First-principles data

* Ni$_2$GaSi (P2$_1$, monoclinic): r2SCAN heat of formation -0.42 eV atom⁻¹
* LiHgSCl (R3m, rhombohedral): r2SCAN+rVV10 heat of formation -1.07 eV atom⁻¹